Computed values

| compound | symmetry | method | remark | net moment [μB per formula unit] |
|---|---|---|---|---|
| Ni7LiCu4 | Pmm2, no. 25 | TM | another spin order may be lower | 2.93 |